DFT results

Calculations on Nb5TiC5 [C2/m] with r2SCAN yield a mean ε2 of the transitions between bands from 800 to 2500 nm of 34.1, a mean absorption of a small sphere in water from 700 to 1350 nm of 5.1 μm² per μm³ and a mean absorption of a small sphere in water from 400 to 700 nm of 13.0 μm² per μm³.